Simulation summary

Formula	Space group	Method	Result
hexagonal Ga2S3	P61	DFT-r2SCAN	hole effective mass in the ab plane 7.4 m0; m$_h$* along c 0.63 m0
Cl$_2$Cu$_2$O$_6$PbTe$_2$	P2$_1$	DFT-r2SCAN	m$_h$* (9° from c) 22 m0; hole mass along the b-axis 34 m0; hole effective mass m$_h$* at 9° from the (100) normal 48 m0
CaMg$_3$N$_6$Ta$_2$	C2/m	DFT-r2SCAN	effective mass of holes at an angle of 9° to [101] 0.36 m0; m$_h$* (23° from c) 1.6 m0; hole mass along the b-axis 1.8 m0
BiBr$_6$Na$_2$Tl	R3	r2SCAN+rVV10	hole effective mass in the ab plane 1.1 m0; m$_h$* along c 1.3 m0
Br$_2$ClCsSr	P4/mmm	r2SCAN+rVV10	hole effective mass in the ab plane 1.3 m0
Au$_2$PTl	I$\bar{4}$2d	r2SCAN+rVV10	hole effective mass in the ab plane 0.49 m0; m$_h$* along c 4.7 m0
PbZnF6	R-3	DFT-r2SCAN	hole effective mass in the ab plane 3.0 m0; m$_h$* along c 2.0 m0
ordered RhTeBr$_{0.5}$Cl$_{0.5}$	Cm	r2SCAN+rVV10	valence-band hole effective mass at an angle of 3° to a 0.64 m0; hole mass along the b-axis 2.2 m0; hole effective mass at 3° from the c* axis 3.2 m0
Ca$_2$K$_3$NpSe$_6$	C2/m	r2SCAN+rVV10	hole effective mass along the a axis 2.1 m0; hole mass along the b-axis 22 m0
GeHfNi$_2$O$_6$	R3	r2SCAN+U	hole effective mass in the ab plane 7.3 m0; m$_h$* along c 3.4 m0
HgAl2Br8	C2/m	r2SCAN+rVV10	hole mass along the b-axis 1.8 m0; hole effective mass at 24° from the c* axis 4.5 m0; hole effective mass along [10$\bar{1}$] 5.6 m0
Fe$_3$F$_8$·2H$_2$O	P$\bar{1}$	r2SCAN+U	hole effective mass at 30° from the c* axis 14 m0
Cs$_4$F$_6$Sr	R$\bar{3}$c	DFT-r2SCAN	hole effective mass in the ab plane 21 m0; m$_h$* along c 2.6 m0
KAg2SbS3	P-1	DFT-r2SCAN	hole effective mass m$_h$* at 24° from the (100) normal 0.75 m0; effective mass of holes at an angle of 13° to [01$\bar{1}$] 1.5 m0; effective mass of holes at an angle of 20° to [1$\bar{1}$$\bar{1}$] 3.3 m0
LuS$_2$Tl	P6$_3$/mmc	r2SCAN+rVV10	hole effective mass in the ab plane 0.67 m0; m$_h$* along c 0.19 m0
Li3CeCl7	Cm	r2SCAN+rVV10	valence-band hole effective mass at an angle of 3° to a 2.1 m0; hole mass along the b-axis 5.9 m0; hole effective mass at 3° from the c* axis 6.4 m0
CeAs2O6F2	#164	r2SCAN+rVV10	hole effective mass in the ab plane 2.4 m0; m$_h$* along c 4.9 m0
BiPS4	Ibca	r2SCAN+rVV10	m$_h$* along c 1.3 m0; hole effective mass along the a axis 2.7 m0; hole mass along the b-axis 5.8 m0
potassium manganese trichloride	Pnma	r2SCAN+U	hole mass along the b-axis 3.7 m0; hole effective mass along the a axis 4.4 m0; m$_h$* along c 5.4 m0
lanthanum(III) formate	R3m	DFT-r2SCAN	m$_h$* along c 0.90 m0
Ca3Gd4O9	R3	DFT-r2SCAN	hole effective mass in the ab plane 8.5 m0; m$_h$* along c 6.7 m0
FHLi	Fmmm	r2SCAN+rVV10	hole mass along the b-axis 1.6 m0; hole effective mass along the a axis 1.6 m0
BaO$_9$Te$_4$	C2/c	DFT-r2SCAN	hole mass along the b-axis 1.2 m0; m$_h$* (17° from c) 6.7 m0; hole effective mass m$_h$* at 17° from the (100) normal 11 m0
Cl$_2$F$_4$NaSb	P4$_2$/m	DFT-r2SCAN	hole effective mass in the ab plane 4.3 m0
CaLa$_2$Te$_4$	I$\bar{4}$2d	r2SCAN+rVV10	hole effective mass in the ab plane 0.54 m0; m$_h$* along c 2.5 m0
MnSc$_3$Se$_6$	R$\bar{3}$	DFT-r2SCAN	hole effective mass in the ab plane 3.3 m0; m$_h$* along c 2.9 m0
Cl$_5$MgRb$_3$	I4/mcm	r2SCAN+rVV10	hole effective mass in the ab plane 5.5 m0; m$_h$* along c 8.6 m0
Cs$_2$F$_6$HgOs	C2/m	DFT-r2SCAN	hole mass along the b-axis 20 m0
O$_5$PaV	C2/c	DFT-r2SCAN	m$_h$* along c 1.1 m0; effective mass of holes normal to the (100) plane 8.7 m0; hole mass along the b-axis 10 m0
K3NbSe4	Pnma	r2SCAN+rVV10	hole mass along the b-axis 1.5 m0; hole effective mass along the a axis 1.8 m0; m$_h$* along c 3.6 m0
B$_4$Mo$_3$O$_{12}$Pm	R32	r2SCAN+U	hole effective mass in the ab plane 9.3 m0; m$_h$* along c 17 m0
magnesium hexafluorogermanate	R$\bar{3}$	DFT-r2SCAN	hole effective mass in the ab plane 15 m0; m$_h$* along c 9.7 m0